DFT results

compound & space group & functional & remark & result \\
\hline
InGaS2 & I222 & DFT-PBEsol & - & conventional cell volume 352.7 Å³; number of formula units Z 4; volume per atom 22.05 Å³ \\
Sc35NbSb18P18 & P3m1 & DFT (r2SCAN) & - & conventional cell volume 1574 Å³; number of atoms in the cell 72; volume per atom 21.86 Å³ \\
Cs2GaBSe6 & P21 & AM05 & - & conventional cell volume (20 atoms) 649.0 Å³; volume per atom 32.45 Å³ \\
infinite-layer SrCuO2 & P4/mmm & LAK & - & conventional cell volume (4 atoms) 54.66 Å³; volume per atom 13.66 Å³ \\
Rb2PdSe2 & Immm & r2SCAN+rVV10 & - & conventional cell volume (Z = 2) 288.2 Å³; volume per atom 28.82 Å³ \\
Sc2PtGa3 & P3m1 & DFT (r2SCAN) & - & conventional cell volume 107.6 Å³; number of formula units Z 1 \\
KNaMoO4 & Pnma & hybrid DFT (HSE06) & - & conventional cell volume 483.6 Å³; number of formula units Z 4; volume per atom 17.27 Å³ \\
Hf2V3N5 & C2/m & DFT (r2SCAN) & - & conventional cell volume (20 atoms) 207.4 Å³; volume per atom 10.37 Å³ \\
zinc-blende SiGe & - & DFT-PBEsol & - & conventional cell volume 170.0 Å³; number of formula units Z 4 \\
Zn2SnGeO6 & C2/m & rigid-ion Morse (force field) & - & conventional cell volume 229.9 Å³; number of formula units Z 2; volume per atom 11.49 Å³ \\
Pb4Si3C & P3m1 & DFT (r2SCAN) & - & conventional cell volume (8 atoms) 216.7 Å³; volume per atom 27.08 Å³ \\
Bi2Mo3O12 & P21/c & BEEF-vdW & it relaxed far from the starting structure & conventional cell volume (68 atoms) 1052 Å³ \\
AlB2N2P & P3m1 & PET-OMAD-S (machine-learned potential) & - & conventional cell volume (6 atoms) 56.61 Å³ \\
Sn2Zn3O5 & R3m & DFT-PBE & - & conventional cell volume (hexagonal axes) 448.1 Å³; number of formula units Z 3 \\
HAlO2 & R3m & DFT (LDA) & doubtful: the cell isn't fully relaxed & conventional cell volume (hexagonal axes, Z = 3) 90.63 Å³ \\
Cs2CaZnBr6 & Fm-3m & PET-OMat-S+D3(BJ) (machine-learned potential) & - & conventional cell volume (40 atoms) 1319 Å³; volume per atom 32.97 Å³ \\
Sr2OsGeO6 & Fm-3m & DFT (r2SCAN) & - & conventional cell volume 472.6 Å³; number of atoms in the cell 40; volume per atom 11.81 Å³ \\
MgRh2Cd & Fm-3m & DFT (r2SCAN) & - & conventional cell volume 249.8 Å³; number of formula units Z 4 \\
SnPtS2Se2 & Pm & rev-vdW-DF2 & - & conventional cell volume 133.8 Å³; number of atoms in the cell 6 \\
Na6SiSe & P-6m2 & DFT (LDA) & - & conventional cell volume 200.5 Å³; number of formula units Z 1 \\
CaMgCu4O6 & Pmm2 & DFT-PBEsol & - & conventional cell volume (12 atoms) 130.4 Å³ \\
Ba2Ge3 & Imm2 & DFT-PBE & - & conventional cell volume 336.5 Å³; number of formula units Z 2; volume per atom 33.65 Å³ \\
SrYb2(PO4)2 & R-3m & r2SCAN+rVV10 & - & conventional cell volume (hexagonal axes) 458.2 Å³; number of atoms in the cell 39 \\
Ca2ZrTiO6 & P4/mmm & DFT-PBEsol & - & conventional cell volume (10 atoms) 126.2 Å³; volume per atom 12.62 Å³ \\